DFT results

[r2SCAN+rVV10] CaIn2SnTe4 (P2/m, #10): phonon contribution to the Helmholtz free energy (T = 50 K) = 15 meV atom⁻¹, phonon contribution to the Helmholtz free energy (T = 100 K) = 6 meV atom⁻¹, phonon contribution to the Helmholtz free energy (T = 200 K) = -28 meV atom⁻¹, phonon contribution to the Helmholtz free energy (T = 298 K) = -73 meV atom⁻¹, phonon contribution to the Helmholtz free energy (T = 600 K) = -256 meV atom⁻¹, phonon contribution to the Helmholtz free energy (T = 1000 K) = -559 meV atom⁻¹
[HSE06+SOC] pyrite-type PtP2, holes: thermopower S with 1e+18 carriers/cm³ at 300 K = 533 μV/K, thermopower S with 1e+19 carriers/cm³ at 300 K = 336 μV/K, thermopower S with 1e+20 carriers/cm³ at 300 K = 153 μV/K, thermopower S with 1e+21 carriers/cm³ at 300 K = 42 μV/K
[r2SCAN+rVV10] VP2H8Br6 (I4/m, #87): E_hull = 0.0 meV atom⁻¹, E_coh per atom = 2.79 eV atom⁻¹, calculated density = 3.36 g/cc
[DFT (LDA)] Na2FeSnS4 (Fmm2, #42), using the Ag2FeSnS4 cell parameters (remark: doubtful: the gap is so narrow that the bands may be crossed or inverted): theoretical band gap = 0.09 eV; vs experimental value: unstrained NaSn0.5Fe0.5S2 (alloy, trigonal, R-3m): band gap 1.5 eV (powder)
[DFT (r2SCAN)] Sr2YFeO5 (Cmc21): mean-field transition temperature TMF = 486 K, Weiss constant θ = -488 K, magnon bandwidth = 53 meV, maximum spin-wave velocity = 27 km/s
[DFT (r2SCAN)] monoclinic wolframite-type CuWO4(011) surface, outermost layer O, subsurface Cu, from the bulk band edges: E_vac − E_VBM = 6.30 eV
[DFT (r2SCAN)] NiRh6Pt (C2/m, #12): modulus of the Ni atomic spin moment with SO coupling = 0.94 μB
[hybrid DFT (HSE06)] KCe2S4 (Fd-3m, #227): maximum magnitude of the atomic-sphere moment μ(Ce) = 0.96 μB
[DFT (r2SCAN)] La2Rh3Sn5 (Ibam, #72), 119Sn Mössbauer spectroscopy: mean isomer shift δ with respect to CaSnO3 or SnO2 = 1.80 mm/s
[hybrid DFT (HSE06)] rock-salt RbH (Fm-3m, #225), calcium-on-rubidium substitution: (0/1+) level relative to the valence band maximum = 3.77 eV, (0/1+) level's depth below the conduction band minimum = 0.13 eV
[DFT (r2SCAN)] V5Si (Cmmm), at 1.5 GPa: frequency of the lowest Γ-point optical mode (negative values denote imaginary frequencies) = 146.2 cm⁻¹
[r2SCAN+rVV10 with HSE06 band edges] LaSbS2Br2 (P21/c, #14), tin-on-antimony substitution, Wyckoff site 4e at 0.23, 0.66, 0.95, growth conditions giving the lowest defect formation energy (remark: further charges may be stable): formation energy in the +1 charge state with the Fermi level at the valence band maximum = -0.14 eV, formation energy in the -1 charge state with the Fermi level at the valence band maximum = 1.78 eV